With Boltzmann equation in PET-MAD, on a structure that the potential relaxed and DFT didn't, we obtain for K2MgSiO4 in Pca21 (temperature: 300) an avg. phonon linewidth/frequency (300 K, BTE, ML potential) of 14.10 %.

Calculations on Cu2CoSiO5 in C2/m (temperature: 300) with Boltzmann equation in PET-OMat, on a structure that the potential relaxed and DFT didn't yield an avg. phonon linewidth/frequency (300 K, BTE, ML potential) of 4.66 %, a coherence fraction κC/κL at room temperature (MLIP, BTE) of 18.17 %, a 4-phonon scattering normalised by total scattering for heat-transporting modes at room temperature (phonon Boltzmann equation, MLFF) of 15.0 % and a mean free path above which phonons carry half of the heat at room temperature (Boltzmann transport, machine-learned potential) of 23.7 nm.

Calculations on Mn3Nb6O11 in P-3m1 (temperature: 300, grain: 50) with Boltzmann equation in PET-OMat, on a structure that the potential relaxed and DFT didn't yield an avg. phonon linewidth/frequency (300 K, BTE, ML potential) of 1.17 %, a coherence fraction κC/κL at room temperature (MLIP, BTE) of 2.61 %, a 4-phonon scattering normalised by total scattering for heat-transporting modes at room temperature (phonon Boltzmann equation, MLFF) of 3.2 % and a mean free path above which phonons carry half of the heat at room temperature (Boltzmann transport, machine-learned potential) of 87.1 nm.

With Boltzmann equation in PET-OMat, on a structure that the potential relaxed and DFT didn't, we obtain for RbAgMn3Te4 in I41/a (temperature: 300) an avg. phonon linewidth/frequency (300 K, BTE, ML potential) of 10.20 %.

Calculations on Mn3WO6 in R-3 (temperature: 300) with Boltzmann equation in PET-OMat, on a structure that the potential relaxed and DFT didn't yield an avg. phonon linewidth/frequency (300 K, BTE, ML potential) of 5.57 %, a coherence fraction κC/κL at room temperature (MLIP, BTE) of 29.83 %, a 4-phonon scattering normalised by total scattering for heat-transporting modes at room temperature (phonon Boltzmann equation, MLFF) of 8.4 % and a mean free path above which phonons carry half of the heat at room temperature (Boltzmann transport, machine-learned potential) of 12.4 nm.